Computed values

Calculations on PtSi on Si(001), with segregated Bi with r²SCAN with HSE06 band edges (remark: this method failed its lab check) yield an n-type barrier height of 0.65 eV and a p-type barrier height of 0.47 eV.
Calculations on I4/mmm Y2BiO2(001) on Fd-3m MgRh2O4(100) with r²SCAN+rVV10 with HSE06 band edges (remark: this method failed a lab check: a barrier's change between two metals on one substrate) yield an n-type barrier height of 1.80 eV and a p-type barrier height of 1.32 eV.
With r²SCAN with HSE06 band edges, we obtain for NbNi3 on AlSb (110) (remark: this method failed its lab check) an n-type barrier height of 1.43 eV and a p-type barrier height of 0.15 eV.
Calculations on the cubic LaZn (110)/zinc-blende AlSb (110) contact with r²SCAN+rVV10 with HSE06 band edges (remark: this method failed a lab check: a barrier's change between two metals on one substrate) yield an n-type barrier height of 0.750 eV and a p-type barrier height of 0.805 eV.
With r²SCAN+rVV10 with HSE06 band edges, we obtain for GeSe monolayer/TiTe2 (remark: this method failed a lab check: a barrier's change between two contacts, against spectra) an n-type barrier height of 1.60 eV and a p-type barrier height of 0.268 eV.
With r²SCAN with HSE06 band edges, we obtain for MoN on β-Ga2O3 (100) (remark: this method failed its lab check) an n-type barrier height of 0.05 eV and a p-type barrier height of 4.13 eV.
With r²SCAN with HSE06 band edges, we obtain for VPd3 on Si (110) (remark: this method failed its lab check) an n-type barrier height of 0.57 eV and a p-type barrier height of 0.55 eV.
With r²SCAN+rVV10 with HSE06 band edges, we obtain for RuAl(110) on LaOBr(001) (matlockite structure) an n-type barrier height of 1.45 eV.
Calculations on Zr on InAlAs2 (001) with r²SCAN with HSE06 band edges (remark: this method failed a lab check: a barrier's change between two contacts on one III–V crystal; this method failed a lab check: a barrier's change between two nitrides or other such compounds on Si or Ge) yield an n-type barrier height of 0.408 eV and a p-type barrier height of 0.952 eV.
With r²SCAN with HSE06 band edges, we obtain for Pt2Si on CdSe(000-1) (remark: this method failed a lab check: a barrier's change between two contacts on one III–V crystal; this method failed a lab check: a barrier's change between two nitrides or other such compounds on Si or Ge) an n-type barrier height of 0.29 eV and a p-type barrier height of 1.13 eV.
Calculations on ZrPt3 on Ge (110) with r²SCAN with HSE06 band edges (remark: this method failed its lab check) yield an n-type barrier height of 0.54 eV and a p-type barrier height of 0.11 eV.
Calculations on the bcc W (110)/monoclinic Ca3V2O8 (11-2) contact with r²SCAN+rVV10 with HSE06 band edges (remark: this method failed a lab check: a barrier's change between two metals on one substrate) yield an n-type barrier height of 0.796 eV and a p-type barrier height of 4.21 eV.
With r²SCAN with HSE06 band edges, we obtain for Nb3Au2 on diamond (110) (remark: this method failed its lab check) an n-type barrier height of 4.36 eV and a p-type barrier height of 0.94 eV.
Calculations on amorphous Tb0.9Hf0.1O1.55 on Ga2AsP with r²SCAN with hybrid band edges (remark: a learned potential made the glass; this method failed its lab check; 4f levels left out) yield a conduction band offset (Tb0.9Hf0.1O1.55 minus Ga2AsP) of 1.497 eV and a valence band offset (barrier for holes from Ga2AsP into Tb0.9Hf0.1O1.55) of 2.395 eV.
Calculations on BePd on Ge(110) with r²SCAN with HSE06 band edges (remark: this method failed its lab check) yield an n-type barrier height of 0.57 eV and a p-type barrier height of 0.09 eV.
Calculations on Ni3B on SiGe (001) with r²SCAN with HSE06 band edges (remark: this method failed its lab check) yield an n-type barrier height of 0.72 eV and a p-type barrier height of 0.31 eV.